DFT results

Calculations on Al on Mg's site next to Li on Mg's site in MgO in Fm-3m with hybrid DFT (HSE06) (remark: shallow levels aren't counted) yield a highest stable q of 1 e and a min. stable charge state of 0 e.
Calculations on the hydrogen–nitrogen complex (H_i–N_O) in bixbyite indium oxide in No. 206 with hybrid DFT (HSE06) (remark: N_O–H_i(+6) is lower with its parts further apart; N_O–H_i(+6) may not be converged; the host may rearrange around N_O–H_i(+6); shallow levels aren't counted) yield a highest stable q of 6 e.